crystal  space group  system  method  remark  drift mobility at 300 K [cm²/(V s)]  weighted mobility μw at 300 K [cm²/(V s)]  diffusion coefficient D at 300 K [cm²/s]  momentum scattering time (300 K) [fs]  acoustic-phonon resistivity share ρac/ρ to the nearest 5%  300 K effective mass for conductivity calculations [m0]
beta-indium(II) selenide  -  p-type conduction  PBEsol on HSE06 bands+SOC  -  120  62  3.1  26  5  0.38
beta-trigermanium tetranitride  P6_3/m  p-type conduction  PBEsol on HSE06 bands  At their thermal speed the carriers would travel less than 0.5 nm between collisions, so transport in bands, which the calculation assumes, doesn't hold  2.9  41  0.075  5.0  5  3.0